First-principles data

We ran r²SCAN+SOC on Ti₂W₂C₃ [C2/m] and found that its average DOS within approximately ±0.2 eV of the Fermi level is 0.333 states/eV per atom.
When LuAgPb [P63mc] is calculated with r2SCAN meta-GGA, the average DOS within approximately ±0.2 eV of the Fermi level is 0.141 states/eV per atom.
When the (100) surface of MgLaRhGe2 [I-4m2] (8.3 Å film) is calculated with EV93, the average DOS within approximately ±0.2 eV of the Fermi level is 0.568 states/eV per atom.
When C11b MoGe₂ is calculated with rev-vdW-DF2, the average DOS within approximately ±0.2 eV of the Fermi level is 0.254 states/eV per atom and the average Fermi velocity is 3.848 10⁵ m/s.
When ordered PbGe₀.₇₅Sn₀.₂₅ [Cmm2] (+3% biaxial strain in the (100) plane) is calculated with r2SCAN meta-GGA, the average DOS within approximately ±0.2 eV of the Fermi level is 0.305 states/eV per atom and the average in-plane stress (tensile positive) is 1.136 GPa.
We ran OFR2 on CaMoF₆ [Fm-3m] and found that its average DOS within approximately ±0.2 eV of the Fermi level is 0.925 states/eV per atom, its spin polarization near E_F is 100 % and its largest local magnetic moment (spin contribution) is 1.704 Bohr magnetons.
When MnFe2CoNi [Fmm2] (+2% uniaxial strain along [010], other dimensions held) is calculated with HSE06 hybrid DFT, the average DOS within approximately ±0.2 eV of the Fermi level is 0.360 states/eV per atom, the spin polarization near E_F is -41.86 % and the largest local magnetic moment (spin contribution) is 3.555 Bohr magnetons.
We ran r2SCAN meta-GGA on YZrIr2Al [I-4m2] (+2.4% uniaxial strain along [001]) and found that its average DOS within approximately ±0.2 eV of the Fermi level is 0.662 states/eV per atom and its σ_uniaxial (tensile > 0) is 3.162 GPa.